First-principles data

Crystal; Symmetry; Method; Remark; Total spin moment per formula unit [μB]
Ni2P2S3Se3; #146; DFT (LDA); -; 0.02
La3BiO6; R-3; DFT (r2SCAN); -; 0.00
Cu2YMnSe4; I-42m; hybrid DFT (HSE06); another spin order may be lower; 4.0
HfRb2OF4; #123; r2SCAN+rVV10; -; 0.00
ZnBeScPO4F4; #119; DFT (r2SCAN); -; 0.00
W2MoN5; Pc; DFT (r2SCAN); -; 0.00
Ta7IrLaK7O24; #160; r2SCANh; -; 0.00
PdCo; #51; DFT (r2SCAN); -; 2.43
B20 PtAl; P213; DFT (r2SCAN); -; 0.00
MoGa2O6; #60; DFT (r2SCAN); -; 0.00
B2 MgLa; -; DFT-PBEsol; -; 0.00
Pt9Rh3Y4; #139; DFT (r2SCAN); -; 0.00